First-principles data

KTlGeS3 (C2/m, no. 12); r2SCAN+rVV10; electron density of states mass: 1.8 m_e; effective density of conduction states at 300 K: 5.8e+19 per cm³; distance to the next conduction band: 0.91 eV; hole mass: 1.1 m_e; hole density of states mass: 2.7 m_e; effective density of valence states at 300 K: 1.1e+20 per cm³
YSc2Mg5 (I4/mmm, no. 139); r²SCAN; interband ε2 (0.5 eV): 61; interband ε2 (0.75 eV): 49; interband ε2 (1 eV): 32; interband ε2 (1.25 eV): 24; interband ε2 (1.5 eV): 19; interband ε2 (2 eV): 18
cubic CdSe(110)/cubic ZnS(110) junction; r2SCAN+rVV10; work of separation: 0.261 J/m²; shortest distance across: 2.51 Å; interface dipole: -0.0720 eV
Mn3RuN (Pmmm, no. 47); r²SCAN; quadrupole coupling size (N): 0.140 MHz; highest NQR line (N): 0.115 MHz
YPd6In5 (Cmmm, no. 65); r²SCAN; colour CIELAB (L*): 78; colour CIELAB (a*): 1; colour CIELAB (b*): 4; colour CIELAB (C*): 4
zinc-blende AlP (F-43m), O on P's site; r2SCAN with HSE06 band edges; transition level above valence band (0/-1): 2.14 eV; transition level below conduction band (0/-1): 0.15 eV
YbMgGe (Pnma, no. 62); r²SCAN; mean Bader charge (Yb): 1.28 e; mean Bader charge (Mg): 1.46 e; mean Bader charge (Ge): -2.74 e
Ag2CdSnSe2S2 (C2, no. 5), substitutional Ru on the Sn site; the study of a defect (r2SCAN+rVV10, along one configuration coordinate); width of the defect's emission band at half its height, at 300 K: 0.18 eV
Ag2HgSiSe2S2 (Fmm2); r²SCAN; bulk over shear modulus: 3.72; longitudinal sound speed: 3.64 km/s; transverse sound speed: 1.62 km/s; mean sound speed: 1.83 km/s; Debye temperature: 188 K; minimum lattice thermal conductivity: 0.46 W/(m K)
SiPN3 (P21, no. 4), evaluated at temperature T = 600 K; r²SCAN; cubic forces at classical thermal displacements percent of harmonic: 15; four phonon percent of heat carrying phonons scattering: 9; tunnelling percent of conductivity: 1
Ta3Mn2 (P4/mmm, no. 123); r²SCAN; states at the Fermi level per eV per atom of its element (Ta 5d): 0.28; states at the Fermi level per eV per atom of its element (Mn 3d): 0.25
P2S3 (Pmn21, no. 31), free-standing 2D crystal, thickness 1 layer; HSE06+D3; cleavage energy: 0.1 J/m2
a-Al0.5Ta0.5O1.45N0.36/GaN heterojunction; dielectric-dependent PBE0 (remark: a learned potential made the glass); calculated insulator gap: 4.769 eV
ScF3 (Pm-3m), Ce on Sc's site, in the growth that favours it most; r2SCAN with HSE06 band edges; formation energy with Fermi level at valence band top (charge +1): -3.32 eV; formation energy with Fermi level at valence band top (charge 0): 1.55 eV
V6Mo5Sb (Immm); r²SCAN; field gradient Vzz (Sb): 4.01 ×10²¹ V/m²; field gradient's asymmetry (Sb): 0.39; quadrupole coupling size (Sb): 52.7 MHz; highest NQR line (Sb): 15.4 MHz
Ba3Ta2O8 (R-3m, no. 166); r²SCAN; lowest optical phonon at the zone centre (negative if imaginary): -49.51 cm⁻¹; mean electronic relative permittivity: 3.460; long-wavelength refractive index (mean over directions): 1.860; birefringence (extraordinary less ordinary index): 0.031
CoFe(PO4)2 (P21/m, no. 11); r2SCAN+U; energy of formation: -2.0 eV/atom
ZrCuGa5 (P4/mmm, no. 123); r²SCAN; electrons per atom (filled shells, Ga 4p): 2.1; band centre from the Fermi level (filled shells, Ga 4p): -4.28 eV
LuInH4F2 (I4/mmm, no. 139); HSE06+BSE (remark: doubtful); binding energy of the lowest direct exciton: 1.061 eV; energy of the lowest bright exciton: 3.319 eV; refractive index at 589 nm with excitons: 1.987
Ta3NbC4 (Cmmm, no. 65); r²SCAN; mean Bader charge (Ta): 2.02 e; mean Bader charge (Nb): 1.81 e; mean Bader charge (C): -1.97 e
CdSe (P42/mnm, no. 136); PBEsol+D3; calculated smallest direct gap: 0.719 eV; vs observed: CdSe (P63mc): band gap = 1.74 eV (300 K)
1T''-NbTe2, +2.25% uniaxial deformation along [010], cell otherwise fixed; PBEsol; density of states within about 0.2 eV of the Fermi level: 0.416 states/eV per atom; energy relative to the unstrained cell: 4.126 meV/atom; uniaxial stress, positive in tension: 2.431 GPa
La2MnAgAs2O2 (P-4m2, no. 115); HSE06; calculated gap of one spin: 1.88 eV
Ta6W5Ir (Immm, no. 71); r²SCAN; elastic constant (C11): 412 GPa; elastic constant (C12): 180 GPa; elastic constant (C13): 207 GPa; elastic constant (C22): 440 GPa; elastic constant (C23): 179 GPa; elastic constant (C33): 418 GPa
KFePdO4 (P2/m, no. 10); r2SCAN+U; nearest neighbours (Pd–O): 2.02 Å; nearest neighbours (Fe–O): 2.04 Å; nearest neighbours (K–O): 2.72 Å
Ho(10-11)/YF3(010) junction; r2SCAN+rVV10; shortest distance across: 2.22 Å; interface dipole: 0.336 eV
Mg9W12(OH)2S24Br16 (P3, no. 143), (0001) surface plane, another termination; r²SCAN; surface energy: 0.0 J/m2
InGe2Sb (I-42d, no. 122), (1 1 6) surface plane; PBEsol; surface energy: 0.6 J/m2
P2Ir2O7 (Fd-3m, no. 227); MACE-MPA-0 (machine-learned potential); energy of formation: -0.8 eV/atom
Ba2Y(CO3)2F3 (Pbcn, no. 60), substitutional Zr on the Y site, at the chemical potential limit most favorable to the defect; r2SCAN with HSE06 band edges; formation energy with Fermi level at valence band top (charge +1): -3.06 eV; formation energy with Fermi level at valence band top (charge 0): 2.25 eV; formation energy with Fermi level at valence band top (charge -1): 8.13 eV; formation energy with Fermi level at valence band top (charge -2): 14.69 eV; formation energy with Fermi level at valence band top (charge -3): 20.50 eV
GdI2 (R3m, no. 160); r2SCAN+rVV10; net moment: 2.7 μB/atom; vs observed: GdI2 (P63/mmc): saturation moment per atom = 2.44 μB (bulk)
FeCoSi2 (P21); r2SCAN with spin–orbit coupling; magnetic anisotropy constant: 0.048 MJ/m³; magnetic anisotropy energy: 0.0065 meV per magnetic atom; spin magnetisation: 0.28 T